Calculated properties

Task: estimate the r2SCAN+rVV10 result for a-AlYON (22.4 at.% Al, 19 at.% Y, 51.6 at.% O and 7 at.% N) (remark: a learned potential made the glass).
Answer: minimum thermal conductivity at 300 K (Cahill-Pohl model) 1.1 W/(m·K), Cahill-Pohl minimum thermal conductivity at high temperature 1.3 W/(m·K), speed of sound (longitudinal) 6.34 km/s and transverse acoustic velocity 3.34 km/s

Task: estimate the r2SCAN result for MgSn(BO3)2 (space group R-3) (at 300 K).
Answer: median MFP of heat-carrying phonons 58 nm, median vg of heat-carrying phonons 4.0 km/s and median lifetime of the phonons responsible for heat conduction 13 ps

Task: estimate the r2SCAN result for InTi4S8 (space group F-43m).
Answer: minimum Ti–S interatomic distance 2.38 Å and minimum In–S interatomic distance 2.45 Å

Q: What does r2SCAN give for Na2ThGeS4 (space group P2/m, monoclinic)?
A: The Th-site Vzz is 17.0 ×10²¹ V/m², the EFG asymmetry (Th) is 0.86, the absolute value of the nuclear quadrupole coupling constant of thorium is 1281 MHz, the highest nuclear quadrupole resonance frequency of thorium is 347 MHz, the Ge-site Vzz is 1.58 ×10²¹ V/m² and the EFG asymmetry (Ge) is 0.27.

Q: What does r2SCAN+SOC give for electrons in LiDyS2 (space group R-3m)?
A: The thermoelectric power (TEP) at 600 K with doping of 1e+18 per cubic centimetre is -605 uV/K, the thermoelectric power (TEP) at 600 K with doping of 1e+19 per cubic centimetre is -408 uV/K, the thermoelectric power (TEP) at 600 K with doping of 1e+20 per cubic centimetre is -217 uV/K and the thermoelectric power (TEP) at 600 K with doping of 1e+21 per cubic centimetre is -72 uV/K.

Task: estimate the r2SCAN result for Ti5Ge3N (space group P6_3/mcm, hexagonal).
Answer: temperature coefficient of resistivity at 300 K 0.39 % per K, 77 K resistivity 7.3 uOhm cm, resistivity of a 8 nm nanowire along the most favorable of the three axes at 300 K 52 uOhm cm, current-weighted carrier mean free path ℓ (300 K) 3.6 nm, Drude relaxation time at 300 K 12 fs and Wiedemann–Franz electronic thermal conductivity at 300 K 11 W/(m·K)

Q: What does HSE06 give for Sn_Y in a-Y2O3 (site-to-site average) (remark: this method failed its lab check; a learned potential made the glass)?
A: The U_eff = E(q+1) + E(q−1) − 2E(q) at q = 0 is -1.07 eV.

Q: What does r2SCAN+U give for InTaVO6 (space group C2/c, monoclinic)?
A: The band gap pressure coefficient is -6.2 meV/GPa, the theoretical V(dE_g/dV) is 1.08 eV, the theoretical slope of the minimum direct gap vs. ln(V/V0) is 0.91 eV, the volume dependence of the magnetic moment, ∂ln m/∂ln V is 0.36 and the bulk modulus is 175 GPa.